{"compound": "LaTi26Tc27", "space_group": "Pm-3m", "method": "DFT-r2SCAN", "formation energy per atom [eV/atom]": -0.5}
{"compound": "VF2 (vanadium(II) fluoride)", "space_group": "No. 136", "method": "r²SCAN+U", "magnetic moment [μB/atom]": 0.0}
{"compound": "KMgBiBr6", "space_group": "P312", "method": "DFT-PBEsol", "remark": "doubtful", "conduction-band effective mass [m_0]": 0.87}
{"compound": "rutile nickel dioxide", "method": "RPA@r²SCAN", "total-energy difference E − E_P-3m1 [meV/atom]": 146.7}